First-principles data

Q: What does r2SCAN+rVV10 give for a nickel nitride (0001)/cubic carbon(111) stack?
A: The smallest cross-interface atomic separation is 1.94 Å.

Q: What does HSE06 + SOC give for ZnSb2 (space group P21/c)?
A: The undoped Seebeck coefficient α at 600 K (scattering rate ∝ DOS) is -140 uV/K and the undoped Seebeck coefficient α at 900 K (scattering rate ∝ DOS) is 53 uV/K.

Task: estimate the r²SCAN result for orthorhombic perovskite YGaO3 (at 300 kelvin).
Answer: lattice thermal conductivity along the a axis 6.7 W/(m K), κ_L along b 7.5 W/(m K) and lattice part of the thermal conductivity along c 7.5 W/(m K)

Task: estimate the r²SCAN result for NiPd7Cu4 (space group No. 2).
Answer: magnetization 0.14 T and Fermi-level spin polarization -43 %

Task: estimate the r²SCAN result for NbV2Ge6 (space group C222) (-2.25% biaxial strain in the (010) plane).
Answer: lattice parameter a 4.762 Å, b lattice parameter 8.481 Å, lattice parameter c 6.482 Å, density 7.999 g cm⁻³, average nearest-neighbor distance 2.551 Å and d_min(V–first shell) 2.535 Å

Task: estimate the r2SCAN+rVV10 result for Cu4MoO5 (space group No. 82).
Answer: formation energy from the elements -1.09 eV/atom

Task: estimate the r²SCAN result for Tm2CoIn8 (space group No. 123).
Answer: bulk resistivity times mean free path along the axis where the product is largest 33.7 ×10⁻¹⁶ Ω m²

Task: estimate the r²SCAN result for C12H30I4N2 (space group No. 12) (under 1.5 GPa).
Answer: calculated minimum direct energy gap 2.299 eV

Task: estimate the r²SCAN result for RbK2IrO2 (space group No. 58).
Answer: shortest Ir–O bond length 1.89 Å, shortest K–O bond length 2.58 Å and shortest Rb–O bond length 3.06 Å

Q: What does r²SCAN give for PuAl3 (space group No. 221)?
A: The L* is 78, the a* value is -1, the CIE 1976 b* coordinate is 1 and the C* value in CIELAB color space is 1.

Q: What does HSE give for a random alloy of Mg0.633Pt0.367S (space group Fm-3m) (remark: The cell didn't keep the structure that is given, since its atoms moved up to 2.1 Å from their sites and it was strained by 6%, so its values are those of a distorted form)?
A: The calculated band-gap energy is 1.97 eV.

Task: estimate the r²SCAN result for YbHg3 (space group No. 194).
Answer: minimum Hg–Hg interatomic distance 3.15 Å and shortest Yb–Hg bond length 3.18 Å

Q: What does r²SCAN give for VMoGaC (space group P-3m1)?
A: The bulk resistivity times mean free path along the axis where the product is largest is 41.3 ×10⁻¹⁶ Ω m².

Q: What does GGA-PBEsol give for InAlS2 (space group Cm)?
A: The conduction-band effective mass is 0.21 m_0.

Task: estimate the r²SCAN result for scheelite-type zirconium silicate.
Answer: specific heat at constant volume at 298 K 0.534 J/(g K)

Q: What does r²SCAN give for the (100) surface of Ti5GaSb2 (space group I4/mcm) (ending in Ti over Sb)?
A: The average surface stress (f_xx + f_yy)/2 (positive in tension) is 1.5 N/m.

Q: What does r²SCAN give for Ti3Ir2Au (space group No. 123)?
A: The DOS at the Fermi level (SOC included) is 0.74 per eV per atom.

Task: estimate the r2SCAN+rVV10 result for C10H12N2O2 (space group P-1).
Answer: ∂E_g/∂p -66.9 meV/GPa, calculated dE_g/d ln V 0.87 eV, calculated direct band gap deformation potential ∂E_g,dir/∂ln V 1.10 eV and bulk modulus of elasticity 13.0 GPa

Q: What does r²SCAN give for Ba2MgZn2 (space group C2/c)?
A: The B_0 is 22 GPa.

Task: estimate the r2SCAN+rVV10 result for Rb2BiNpTe4 (space group P2/m).
Answer: Np 5f orbital occupancy per atom 4.2, neptunium 5f band centre (filled states only, valence band top at zero) -0.55 eV, Te 5s orbital occupancy per atom 1.8, tellurium 5s band centre (filled states only, valence band top at zero) -10.54 eV, Te 5p orbital occupancy per atom 4.7 and tellurium 5p band centre (filled states only, valence band top at zero) -2.06 eV

Q: What does HSE06+D3(BJ) give for C6H14O5 (space group No. 5) (under 4.5 GPa)?
A: The lowest ω_opt(Γ) (< 0 if imaginary) is 76.35 cm^-1.

Task: estimate the r2SCAN+rVV10 result for C24H36N2O6 (space group No. 2).
Answer: electron effective mass m_e* at 8° from c 1.9 m_0, electron effective mass m_e* at 14° to [1−10] 4.4 m_0 and electron effective mass m_e* at 10° to [110] 42 m_0

Q: What does r²SCAN give for La4RhIn12 (space group Im-3m)?
A: The energy of the highest-frequency phonon mode is 22 meV.

Q: What does r²SCAN give for YNiRu2C (space group No. 123)?
A: The Re(ε) at 633 nm is 6.8 and the imaginary part of the dielectric constant at a wavelength of 633 nm is 21.

Task: estimate the r²SCAN result for MgAgAuGa (space group No. 216).
Answer: calculated band-gap energy (incl. SOC) 0.00 eV

Experiment gives Fe2TiO5 (Cmcm) a band gap of 2.2 eV.
Q: What does r2SCANh give for ferric titanate (space group No. 63)?
A: The band gap calculated with the r2SCANh hybrid functional is 3.04 eV and the offset of the lowest direct bandgap above the fundamental bandgap with the r2SCANh hybrid functional is 0.00 eV.

Q: What does HSE give for C18H15ClN2O2S (space group No. 2)?
A: The calculated band-gap energy is 3.81 eV.

Task: estimate the HSE06 + SOC result for electrons in CuBSeS (space group No. 24).
Answer: absolute Seebeck coefficient S(T = 900 K) at doping level N = 1e+18 cm⁻³ -614 uV/K, absolute Seebeck coefficient S(T = 900 K) at doping level N = 1e+19 cm⁻³ -417 uV/K, absolute Seebeck coefficient S(T = 900 K) at doping level N = 1e+20 cm⁻³ -228 uV/K and absolute Seebeck coefficient S(T = 900 K) at doping level N = 1e+21 cm⁻³ -84 uV/K

Q: What does r2SCAN with HSE06 band edges give for a hydrogen vacancy defect in K2LiAlH6 (space group No. 166) (Wyckoff site 18h, x = 0.14, y = 0.86, z = 0.46, in equilibrium with the competing phases the compound would decompose into)?
A: The energy of formation for net charge +1 with the electron chemical potential at the VBM is -1.54 eV, the energy of formation for net charge 0 with the electron chemical potential at the VBM is 0.94 eV and the energy of formation for net charge -1 with the electron chemical potential at the VBM is 4.67 eV.

Task: estimate the r²SCAN result for a-Te-Ge-Se (34 at.% Ge and 24 at.% Se, balance Te) (remark: a learned potential made the glass).
Answer: zero-frequency dielectric constant 21.638

In experiments on W (Im-3m), the C44 is 160.7 GPa (single crystal, 300 K, adiabatic).
Q: What does vdW-DF2 give for tungsten (space group No. 229)?
A: The elastic constant C33 is 453 GPa, the elastic constant C44 is 126 GPa and the elastic constant C66 is 126 GPa.

Task: estimate the r2SCAN+U result for Ni3HfO5 (space group No. 2).
Answer: magnetic moment per atom 0.00 μ_B/atom